| crystal | symmetry | theory | reflectance (450 nm) [%] | reflectance (550 nm) [%] | reflectance (633 nm) [%] | reflectance (650 nm) [%] |
|---|---|---|---|---|---|---|
| orthorhombic In₂BiTeO₈ | Cmmm, no. 65 | DFT (r2SCAN) | 17 | 15 | 13 | 13 |
| cubic Ti₃PS₃ | I4₁32, no. 214 | DFT (r2SCAN) | 30 | 40 | 39 | 39 |